{"compound": "Ba2SnSbO6", "space_group": "I4/mmm", "method": "r2SCAN+rVV10", "unit-cell volume [Å³]": 582.4, "number of atoms in the cell": 40}
{"compound": "Ti2Ta5Mo", "space_group": "I4/mmm", "method": "optB88-vdW", "conventional cell volume [Å³]": 278.4, "number of atoms in the cell": 16}
{"compound": "TiTaW2", "space_group": "Pmmm", "method": "MS-PBEl", "cell volume [Å³]": 64.93, "number of atoms in the cell": 4, "volume per atom [Å³]": 16.23}
{"compound": "L21 Co2TiAl", "method": "vdW-DF3-opt2", "cell volume V [Å³]": 193.9, "number of formula units Z": 4}
{"compound": "Ti4Ta2C5", "space_group": "C2/m", "method": "r2SCAN meta-GGA", "unit cell volume (Z = 2) [Å³]": 251.9, "volume per atom [Å³]": 11.45}
{"compound": "beta-CuBr", "space_group": "P63mc", "method": "DFT (PBE)", "cell volume (4 atoms) [Å³]": 93.53}
{"compound": "MoAl", "space_group": "Pm-3m", "method": "PET-OMat-S (machine-learned potential)", "unit-cell volume (Z = 1) [Å³]": 30.49, "volume per atom [Å³]": 15.24}
{"compound": "strontium zinc tungstate", "space_group": "Fm-3m", "method": "MACE-MPA-0 (machine-learned potential)", "volume of the conventional unit cell [Å³]": 524.1, "number of atoms in the cell": 40}
{"compound": "Ba3Y2ReO9", "space_group": "P-3m1", "method": "r2SCAN meta-GGA", "volume of the unit cell [Å³]": 231.4, "number of formula units Z": 1}
{"compound": "CuAl7", "space_group": "Pmmm", "method": "DFT (PBEsol)", "volume of the conventional unit cell [Å³]": 123.8, "number of formula units Z": 1}
{"compound": "Sr2NiCu", "space_group": "Amm2", "method": "MACE-MPA-0 (machine-learned potential)", "unit-cell volume [Å³]": 221.0, "number of formula units Z": 2}
{"compound": "SrEu4O5", "space_group": "I4/m", "method": "r2SCAN meta-GGA", "cell volume V [Å³]": 326.4, "number of atoms in the cell": 20}
{"compound": "NbCo2Ni", "space_group": "P4/mmm", "method": "r2SCAN meta-GGA", "cell volume V (4 atoms) [Å³]": 47.48, "volume per atom [Å³]": 11.87}
{"compound": "Mn3Ga4", "space_group": "C2/m", "method": "r2SCAN meta-GGA", "unit-cell volume [Å³]": 217.4, "number of atoms in the cell": 14}
{"compound": "K2CdSiTe4", "space_group": "I-42m", "method": "DFT (PBEsol)", "unit-cell volume (16 atoms) [Å³]": 508.0, "volume per atom [Å³]": 31.75}
{"compound": "Lu2In2SeS5", "space_group": "Cm", "method": "r2SCAN+D3(BJ)", "unit-cell volume [Å³]": 501.8, "number of atoms in the cell": 20}
{"compound": "chalcopyrite silver indium telluride", "method": "DFT-LDA", "cell volume (Z = 4) [Å³]": 509.6}
{"compound": "1T-TiSSe", "method": "rev-vdW-DF2", "volume of the conventional unit cell [Å³]": 60.53, "number of formula units Z": 1}
{"compound": "FePd7", "space_group": "I4/mmm", "method": "PET-OMat-S (machine-learned potential)", "volume of the unit cell (Z = 2) [Å³]": 239.5, "volume per atom [Å³]": 14.97}
{"compound": "wurtzite cadmium selenide", "space_group": "P63mc", "method": "DFT (PBE)", "volume of the conventional unit cell [Å³]": 118.3, "number of formula units Z": 2}
{"compound": "KLiMgTe2", "space_group": "I-4m2", "method": "PET-OMAD-S (machine-learned potential)", "unit-cell volume [Å³]": 299.4, "number of formula units Z": 2, "volume per atom [Å³]": 29.94}
{"compound": "InSb", "space_group": "I41/amd", "method": "HSEsol", "remark": "doubtful: it relaxed to a cell whose proportions differ from the given one's by over 8%", "cell volume (8 atoms) [Å³]": 206.5, "volume per atom [Å³]": 25.82}
{"compound": "MnFe3", "space_group": "Pm-3m", "method": "MACE-MPA-0 (machine-learned potential)", "volume of the conventional unit cell [Å³]": 43.91, "number of atoms in the cell": 4, "volume per atom [Å³]": 10.98}
{"compound": "CrMnCoSi", "space_group": "F-43m", "method": "r2SCAN meta-GGA", "remark": "doubtful", "unit-cell volume [Å³]": 197.7, "number of atoms in the cell": 16, "volume per atom [Å³]": 12.35}
{"compound": "niobium monotelluride", "space_group": "P63/mmc", "method": "r2SCAN meta-GGA", "volume of the unit cell [Å³]": 86.54, "number of formula units Z": 2}
{"compound": "TiV2MoSe6", "space_group": "R3", "method": "r2SCAN meta-GGA", "remark": "doubtful", "unit cell volume (hexagonal axes) [Å³]": 612.2, "number of formula units Z": 3, "volume per atom [Å³]": 20.41}
{"compound": "PdCu2", "space_group": "P-3m1", "method": "DFT-LDA", "volume of the conventional unit cell (3 atoms) [Å³]": 36.65, "volume per atom [Å³]": 12.22}
{"compound": "TmFe2Si2", "space_group": "I4/mmm", "method": "r2SCAN meta-GGA", "unit cell volume [Å³]": 151.7, "number of formula units Z": 2}
{"compound": "AgAl2O3Cl", "space_group": "Cm", "method": "SevenNet-0 (machine-learned potential)", "conventional cell volume (Z = 2) [Å³]": 211.5}
{"compound": "SrY2Se4", "space_group": "Cmcm", "method": "r2SCAN+rVV10", "unit-cell volume [Å³]": 774.2, "number of atoms in the cell": 28}
{"compound": "Sc4Zr5S9", "space_group": "P-6m2", "method": "r2SCAN+rVV10", "unit-cell volume [Å³]": 317.5, "number of atoms in the cell": 18}
{"compound": "GaAl4N5", "space_group": "Imm2", "method": "r2SCAN meta-GGA", "unit cell volume (20 atoms) [Å³]": 212.3, "volume per atom [Å³]": 10.61}